First-principles data

At the r2SCAN level, YRh2PtB [P4/mmm, tetragonal] shows an elastic constant C11 of 329 GPa, an elastic constant C12 of 137 GPa, an elastic constant C13 of 118 GPa, an elastic constant C33 of 376 GPa, an elastic constant C44 of 56.2 GPa and an elastic constant C66 of 88.3 GPa. According to r2SCAN, Ba8IrPd3 [C222, orthorhombic] has an elastic constant C11 of 25.0 GPa, an elastic constant C12 of 9.5 GPa, an elastic constant C13 of 10.9 GPa, an elastic constant C22 of 22.1 GPa, an elastic constant C23 of 9.7 GPa and an elastic constant C33 of 32.5 GPa. According to r2SCAN, MgPdZn [Imma, orthorhombic] has an elastic constant C44 of 56.4 GPa, an elastic constant C55 of 50.4 GPa and an elastic constant C66 of 31.5 GPa. According to r2SCAN, Ti3TaZn2 [Pmmm, orthorhombic] has an elastic constant C44 of 108 GPa, an elastic constant C55 of 68.9 GPa and an elastic constant C66 of 83.9 GPa. According to r²SCAN+rVV10, SnBS3 [P2_1/c, monoclinic] has an elastic constant C44 of 7.1 GPa, an elastic constant C55 of 22.2 GPa, an elastic constant C66 of 10.7 GPa, an elastic constant C15 of 12.4 GPa, an elastic constant C25 of -1.1 GPa and an elastic constant C35 of 10.3 GPa. According to r2SCAN, ordered Sc3CSe1.5S0.5 [C2/m, monoclinic] has an elastic constant C46 of 12.9 GPa. At the r2SCAN level, Zr3As [P4_2/n, tetragonal] shows an elastic constant C16 of -2.7 GPa. According to r2SCAN, Ti4TaC4 [I4/m, tetragonal] has an elastic constant C16 of 15.4 GPa. At the r2SCAN level, Ti6PtSb2 [P-62m, hexagonal] shows an elastic constant C11 of 226 GPa, an elastic constant C12 of 109 GPa, an elastic constant C13 of 93.7 GPa, an elastic constant C33 of 174 GPa and an elastic constant C44 of 79.9 GPa. According to r2SCAN, Ca3Y2Sb3O14 [C2/m, monoclinic] has an elastic constant C11 of 205 GPa, an elastic constant C12 of 96.7 GPa, an elastic constant C13 of 80.6 GPa, an elastic constant C22 of 296 GPa, an elastic constant C23 of 95.9 GPa and an elastic constant C33 of 300 GPa. At the r²SCAN+rVV10 level, C6H12CaO14P2 [P-1, triclinic] shows an elastic constant C24 of -5.0 GPa, an elastic constant C25 of 2.9 GPa, an elastic constant C26 of 2.3 GPa, an elastic constant C34 of -2.7 GPa, an elastic constant C35 of -9.6 GPa and an elastic constant C36 of -1.9 GPa. At the r2SCAN level, La3PdIn5 [P-62m, hexagonal] shows an elastic constant C11 of 98.1 GPa, an elastic constant C12 of 41.8 GPa, an elastic constant C13 of 43.7 GPa, an elastic constant C33 of 104 GPa and an elastic constant C44 of 52.4 GPa. At the r2SCAN level, Ho2RhGe2 [C2/m, monoclinic] shows an elastic constant C11 of 182 GPa, an elastic constant C12 of 74.4 GPa, an elastic constant C13 of 62.8 GPa, an elastic constant C22 of 186 GPa, an elastic constant C23 of 73.6 GPa and an elastic constant C33 of 169 GPa. At the r2SCAN level, Ni2RuIrAl4 [R-3m, rhombohedral] shows an elastic constant C11 of 330 GPa, an elastic constant C12 of 150 GPa, an elastic constant C13 of 115 GPa and an elastic constant C33 of 364 GPa. According to r2SCAN, MgPd6In5 [Cmmm] has an elastic constant C11 of 198 GPa, an elastic constant C12 of 71.9 GPa, an elastic constant C13 of 117 GPa, an elastic constant C22 of 197 GPa, an elastic constant C23 of 118 GPa and an elastic constant C33 of 154 GPa. At the r2SCAN level, Ca2Al2SiO7 [P-421m] shows an elastic constant C11 of 220 GPa, an elastic constant C12 of 92.4 GPa, an elastic constant C13 of 58.9 GPa, an elastic constant C33 of 172 GPa, an elastic constant C44 of 43.0 GPa and an elastic constant C66 of 83.6 GPa.